β-NaFeO2-type CdGeN2, N on the Cd site, host decomposition products as atomic reservoirs by r2SCAN with HSE06 band edges → formation energy with Fermi level at valence band top (charge +3) 2.66 eV, formation energy with Fermi level at valence band top (charge 0) 5.26 eV, formation energy with Fermi level at valence band top (charge -1) 7.54 eV, formation energy with Fermi level at valence band top (charge -2) 10.26 eV
sodium silver gold oxide (Na6AgAuO2) (#187) by DFT-HSE06 → theoretical smallest direct gap 1.514 eV
Sr3MgGeN4 (#52) by DFT-r2SCAN → gap slope with pressure 55.5 meV/GPa, theoretical gap slope with log volume -4.41 eV, theoretical least direct gap slope with log volume -4.41 eV, hydrostatic bulk modulus 79.6 GPa
Pd5Au intermetallic (#65) by DFT-r2SCAN → volume 15.4 Å³ per atom
V6O11 (Cmcm) by r2SCAN+U → mean Bader charge (V) 2.13 e, mean Bader charge (O) -1.16 e
CsKSe (P4/nmm) by DFT-r2SCAN → lattice constant a 5.293 Å, lattice constant c 8.578 Å, density 3.468 g/cm³, mean distance to the nearest neighbour 3.370 Å, mean distance from Se to its 9 nearest neighbours 3.592 Å
Ba2SiTe2S2 (1 0 -1) (#11), terminated by Ba over Te, from the bulk band edges by r2SCAN+rVV10 → surface ionization energy 4.20 eV
hafnium gallium nitride (Hf3GaN) (#63), (1 1 0) facet, 12.7 Å slab by HISS → work function 3.49 eV
Zr5Ru6Sb (Immm) by DFT-r2SCAN → elastic constant (C44) 79.1 GPa, elastic constant (C55) 90.2 GPa, elastic constant (C66) 78.1 GPa
Sc2ZrO (P63/mmc) by DFT-r2SCAN → shear modulus 64.0 GPa, Young's modulus 160 GPa, Poisson ratio 0.25, density 4.70 g/cm³, hydrostatic bulk modulus 106 GPa, universal anisotropy index 0.20
magnesium germanide (Mg2Ge) (#62), under biaxial strain of +1.6% in the (001) plane by CHGNet 0.3.0 (machine-learned potential) → volume 20.8 Å³ per atom
potassium lead bismuth oxide (K2PbBi2O6) (#12) by DFT-r2SCAN → electron mass (at 2° from a) 0.44 m_e, electron mass (along b) 0.47 m_e, electron mass (at 2° from the normal to the ab plane) 2.5 m_e
AgZn4 intermetallic (#71) by DFT-r2SCAN → energy of formation 0.00 eV per atom
K2PdCdHgCl8 (#8) by revPBE0 → theoretical band gap 4.18 eV
Ba3Ga2 intermetallic (#65) by DFT-r2SCAN → energy above hull 58 meV/atom, cohesive energy 2.70 eV/atom, density 4.54 g/cm³
calcium titanium oxide (CaTi2O4) (#63), (1 3 0) facet, terminated by CaO over 2 O by r2SCAN+U → outer atoms move out from slab middle (O) 0.13 Å, outer atoms move out from slab middle (Ca) -0.07 Å